Mn3(PO4)2 (space group P21/c), at T = 300 K by r2SCAN+U → frequency below which heat is carried in 100 nm grains (50%) 72 cm-1, frequency below which heat is carried in 100 nm grains (90%) 252 cm-1
Ag2CuAsO4 (space group P1) by r2SCAN → elastic constant (C11) 112 GPa, elastic constant (C12) 77.2 GPa, elastic constant (C13) 75.0 GPa, elastic constant (C22) 110 GPa, elastic constant (C23) 65.8 GPa, elastic constant (C33) 85.7 GPa
MgAcSnBr (space group R-3m) by LDA → computed band gap 0.54 eV
Sr2MgH6 (space group P-3m1), Mg on Sr's site by r2SCAN with HSE06 band edges → transition level above valence band (+2/0) 1.05 eV, transition level below conduction band (+2/0) 2.67 eV, transition level above valence band (0/-1) 3.36 eV, transition level below conduction band (0/-1) 0.37 eV, transition level above valence band (-1/-2) 3.37 eV, transition level below conduction band (-1/-2) 0.35 eV
CaV4S8 (space group Cm) by r2SCAN → nearest neighbours (V–S) 2.21 Å, nearest neighbours (Ca–S) 2.73 Å
LaNiZn (space group C2/m) by r2SCAN → mean Bader charge (La) 1.26 e, mean Bader charge (Ni) -0.77 e, mean Bader charge (Zn) -0.49 e
Y2Ir3Al (space group R-3m) by r2SCAN → density 12.14 g/cm³, energy above competing phases -20 meV/atom, cohesive energy 6.52 eV/atom, states at Fermi level 0.47 per eV per atom
CsLi(NH2)2 (space group P6222) by HSE06 → computed band gap 3.67 eV
Ca2CuZn2P3 (space group P63/mmc), Ca antisite on the Zn site (Ca_Zn), in the growth environment that most promotes this defect by r2SCAN with HSE06 band edges → formation energy with Fermi level at valence band top (charge 0) 1.27 eV
orthorhombic SnSe (space group Pnma) by r2SCAN+rVV10 → formation energy -0.48 eV/atom [observed: formation enthalpy -88.7 kJ/mol, or -0.46 eV/atom (298.15 K)]
Pt2AuZn5 (space group I4/mmm) by r2SCAN → nearest neighbours (Pt–Zn) 2.59 Å, nearest neighbours (Au–Zn) 2.70 Å
Li2PbTcCl8 (space group P-1) by r2SCAN+rVV10 → mean Bader charge (Li) 0.90 e, mean Bader charge (Pb) 1.37 e, mean Bader charge (Tc) 1.72 e, mean Bader charge (Cl) -0.61 e
AgGa5Bi (space group P4/mmm) by r2SCAN → electrons per atom (filled shells, Ag 4d) 9.7, band centre from the Fermi level (filled shells, Ag 4d) -5.44 eV, electrons per atom (filled shells, Ga 4s) 1.3, band centre from the Fermi level (filled shells, Ga 4s) -5.54 eV, electrons per atom (filled shells, Ga 4p) 1.9, band centre from the Fermi level (filled shells, Ga 4p) -4.08 eV
ZrMn6GaSn5 (space group P-6m2) by r2SCAN → electrons per atom (filled shells, Ga 4p) 2.6, band centre from the Fermi level (filled shells, Ga 4p) -3.03 eV, electrons per atom (filled shells, Sn 5s) 1.5, band centre from the Fermi level (filled shells, Sn 5s) -7.65 eV, electrons per atom (filled shells, Sn 5p) 3.0, band centre from the Fermi level (filled shells, Sn 5p) -3.36 eV
NaLiCu2I4 (space group I-42m) by r2SCAN+rVV10 shifted to the HSE06 gap → refractive index at 589 nm (across c) 2.06, refractive index at 589 nm (along c) 2.01
LuPtIn (space group P-62m) by r2SCAN → unscreened plasma energy of free electrons 4.18 eV, least unscreened plasma energy over polarisations 3.40 eV, sunlight absorbed by an opaque piece 45 %, daylight through a 10 nm film 26 %, mean interband ε2 from 800 to 2500 nm 24